Computed values

Task: estimate the r²SCAN+rVV10 result for tetragonal BaMgHg2O4 [I4/mcm, #140].
Answer: density 7.23 g/cm³, energy above competing phases 62 meV/atom and cohesive energy 3.82 eV/atom

Task: estimate the r2SCAN result for KNaB2O4 [R32].
Answer: density 2.42 g/cm³, energy above competing phases 33 meV/atom and cohesive energy 5.61 eV/atom

Task: estimate the PBE result for tetragonal ZrHfO4 [I41/a, #88] (lattice fixed to that of ZrGeO4).
Answer: mean electron mass 1.11 electron masses

Task: estimate the LDA result for a slab of Ge(111) (surface site fractions ⅔ As and ⅓ P, lattice strain +0.7%) (remark: counted from the hydrogen-terminated face).
Answer: added surface stress 2.50 N/m

Q: What does PBE give for cubic caesium calcium chloride?
A: The volume is 32.8 Å³ per atom.

Q: What does r²SCAN+rVV10 give for GaAlTe3 [C2/m]?
A: The density is 4.61 g/cm³ and the cohesive energy is 3.23 eV/atom.

Q: What does HSE06+D3 give for orthorhombic Cs2MnGeCl6 [Amm2, #38]?
A: The largest atomic moment is 4.45 μB, the magnetisation is 0.00 T and the lead of parallel spins over the best other order is -26 meV per magnetic atom.

Task: estimate the DD-r²SCANH with spin-orbit coupling result for tetragonal Cs2MgI4 [I4/mmm, #139].
Answer: excess of the least direct gap over the band gap by DD-r2SCANH 0.14 eV

Q: What does r²SCANh give for rhombohedral FeF3 [R-3c]?
A: The calculated band gap is 4.65 eV.

Task: estimate the r²SCAN+rVV10 result for trigonal Mn2TiS6 [P-3m1, #164] (remark: the magnetic order is undecided).
Answer: net moment 0.67 μB per atom

Task: estimate the r2SCAN result for tetragonal CaFe2P4 [I4/mmm, #139] (non-spin-polarized).
Answer: energy of formation -0.55 eV per atom

Q: What does r2SCAN give for trigonal CuRh [P-3m1, #164]?
A: The lowest optical phonon at the zone centre (negative if imaginary) is 79.54 cm⁻¹.

Task: estimate the r2SCAN result for trigonal Ba2MgF6 [P-3m1, #164].
Answer: energy of formation -4.07 eV per atom

Task: estimate the r²SCAN+rVV10 result for monoclinic aluminium selenide (Al2Se3) [Cc, #9].
Answer: net moment 0.00 μB per atom

Task: estimate the r²SCAN+rVV10 result for PtTh2F2 [P-3m1].
Answer: energy of formation -2.61 eV per atom

Q: What does HSE06 give for orthorhombic BaDyCuTe3 [Cmcm, #63] (remark: 4f levels left out)?
A: The calculated least direct gap is 1.44 eV.